Simulation summary

formula & method & remark & result \\
\hline
Ca$_3$BiN(110) [Pm$\bar{3}$m]/SiO$_2$(01$\bar{1}$1) [P3$_2$21] interface & r2SCAN+rVV10 & - & work of separation 1.18 J/m²; shortest distance across 2.21 Å; interface dipole -2.00 eV \\
C2/c Nb2O5(100) on R-3 MgTiO3(01-12) & r2SCAN+rVV10 & - & work of separation 2.52 J/m²; shortest distance across 1.91 Å; interface dipole 1.62 eV \\
WC(10$\bar{1}$0) [P$\bar{6}$m2]/KYS$_2$(10$\bar{1}$4) [R$\bar{3}$m] interface, coincidence cell 2 & r2SCAN+rVV10 & this method failed a lab check: work of separation & work of separation 0.957 J/m² \\
Pm-3m Ca3SnO(110) on Pnna SnWO4(110) & r2SCAN+rVV10 & - & work of separation 1.58 J/m²; shortest distance across 2.26 Å \\
Ga$_2$AsP(112) [P$\bar{4}$m2] [zincblende (110)]/BaSrTi$_2$O$_6$(100) [I4mm] [perovskite (110)] interface & r2SCAN+rVV10 & - & work of separation 1.17 J/m²; shortest distance across 1.96 Å; interface dipole 1.58 eV \\
AgScO$_2$(0001) [R$\bar{3}$m]/6H SiC(0001)B interface & r2SCAN+rVV10 & - & work of separation 2.91 J/m²; shortest distance across 1.68 Å; interface dipole -3.15 eV \\
SiGe(110) [F$\bar{4}$3m]/InAs(110) [F$\bar{4}$3m] interface & r2SCAN+rVV10 & - & work of separation 1.29 J/m²; shortest distance across 2.36 Å \\
CaCrO$_4$(101) [I4$_1$/amd]/AlAs(110) [F$\bar{4}$3m] interface & r2SCAN+rVV10 & - & work of separation 0.92 J/m²; shortest distance across 1.80 Å; interface dipole 0.78 eV \\
Ag(001)/Ta$_2$B(101) interface & r2SCAN+rVV10 & - & work of separation 2.88 J/m²; work of adhesion (at most twice the metal's surface energy) 2.59 J/m²; contact angle 0 degrees; spacing 2.02 Å \\
Au(111)/IrO$_2$(110) interface & r2SCAN+rVV10 & - & work of separation 1.68 J/m²; work of adhesion (at most twice the metal's surface energy) 1.68 J/m²; spacing 1.70 Å \\
Fm-3m TiC(100) on Pnma NdGaO3(001) & r2SCAN+rVV10 & this method failed a lab check: work of separation & work of separation 1.54 J/m² \\
Pt$_5$Se$_4$(001) [P2$_1$/c]/Pd$_3$B(001) [Pnma] interface & r2SCAN+rVV10 & - & work of separation 1.75 J/m²; shortest distance across 2.15 Å; contact potential 0.41 eV \\
P42/mnm TiO2(100) on I4/mmm CaO2(001) & r2SCAN+rVV10 & - & work of separation 0.51 J/m²; shortest distance across 1.94 Å; interface dipole 1.20 eV \\
TiO$_2$(100) [P4$_2$/mnm]/Zn$_2$V$_2$O$_7$(111) [C2/m] interface & r2SCAN+rVV10 & - & work of separation 1.22 J/m²; shortest distance across 1.96 Å; interface dipole 0.444 eV \\
Hf(10$\bar{1}$1) [P6$_3$/mmc]/PtSi(100) [Pnma] interface, coincidence cell 3 & r2SCAN+rVV10 & - & work of separation 4.14 J/m²; shortest distance across 2.48 Å; contact potential -1.12 eV \\
NaBr(110) [Fm$\bar{3}$m]/Pb$_2$OClF(001) [Cmme] interface, coincidence cell 2 & r2SCAN+rVV10 & - & work of separation 0.573 J/m²; shortest distance across 2.14 Å; interface dipole -0.234 eV \\
Fddd TiSi2(111) on Pnma LaRhO3(001) & r2SCAN+rVV10 & this method failed a lab check: work of separation & work of separation 2.68 J/m² \\
CrO$_2$(110) [P4$_2$/mnm]/CuTe(001) [Pmmn] interface, coincidence cell 2 & r2SCAN+rVV10 & - & work of separation 0.497 J/m²; shortest distance across 2.72 Å; contact potential 1.50 eV \\
ZrRh$_3$(110) [Pm$\bar{3}$m]/Co$_2$FeAl(110) [Fm$\bar{3}$m] interface & r2SCAN+rVV10 & - & work of separation 4.55 J/m²; shortest distance across 2.45 Å; contact potential -0.368 eV \\
AlInP$_2$(112) [P$\bar{4}$m2] [zincblende (110)]/BeTe(110) [F$\bar{4}$3m] interface & r2SCAN+rVV10 & - & work of separation 1.58 J/m²; shortest distance across 2.14 Å; interface dipole -0.00171 eV \\
LaH$_2$(111) [Fm$\bar{3}$m]/Ba$_4$Ta$_2$O$_9$(0001) [P6$_3$/m] interface & r2SCAN+rVV10 & this method failed a lab check: work of separation & work of separation 0.48 J/m² \\
I4/mcm Mo5Ge3(101) on P42/mnm TaO2(100) & r2SCAN+rVV10 & - & work of separation 2.17 J/m²; shortest distance across 2.03 Å; contact potential -0.188 eV \\
GaSb(110) [F$\bar{4}$3m]/TiCoSb(110) [F$\bar{4}$3m] interface & r2SCAN+rVV10 & - & work of separation 2.35 J/m²; shortest distance across 2.49 Å; interface dipole -0.08 eV \\
Ba$_4$As$_2$O(001) [I4/mmm]/LiRhO$_2$(0001) [R$\bar{3}$m] interface & r2SCAN+rVV10 & - & work of separation 1.28 J/m²; shortest distance across 2.41 Å; interface dipole 2.14 eV \\
Nb$_2$O$_5$(111) [C2/c]/CdS(11$\bar{2}$0) [P6$_3$mc] interface & r2SCAN+rVV10 & - & work of separation 0.516 J/m²; shortest distance across 2.24 Å; interface dipole 0.310 eV \\
RbAlF$_4$(001) [P4/mbm]/CdSe(11$\bar{2}$0) [P6$_3$mc] interface & r2SCAN+rVV10 & - & work of separation 0.134 J/m²; shortest distance across 3.52 Å; interface dipole -0.392 eV \\
Pm-3m PdCu3(100) on P4/nmm BiOF(001) & r2SCAN+rVV10 & this method failed a lab check: work of separation & work of separation 1.08 J/m² \\
MgF$_2$(100) [P4$_2$/mnm]/LaOCl(001) [P4/nmm] interface & r2SCAN+rVV10 & - & work of separation 0.38 J/m²; shortest distance across 2.32 Å; interface dipole 0.16 eV \\
ThGe(100) [Fm$\bar{3}$m]/Ta$_2$AlC(0001) [P6$_3$/mmc] interface & r2SCAN+rVV10 & - & work of separation 3.32 J/m²; shortest distance across 2.61 Å; contact potential -1.24 eV \\
InGaSb$_2$(100) [P$\bar{4}$m2] [zincblende (110)]/PbBr$_2$(100) [Pnma] interface & r2SCAN+rVV10 & - & work of separation 0.49 J/m²; shortest distance across 2.50 Å; interface dipole -0.51 eV \\
ZrSi$_2$(001) [Cmcm]/Si$_3$N$_4$(10$\bar{1}$0) [P31c] interface & r2SCAN+rVV10 & this method failed a lab check: work of separation & work of separation 2.28 J/m² \\
Co$_2$AlSi$_2$(01$\bar{1}$1) [P$\bar{3}$m1]/CuGaSe$_2$(110) [I$\bar{4}$2d] interface & r2SCAN+rVV10 & this method failed a lab check: work of separation & work of separation 1.48 J/m² \\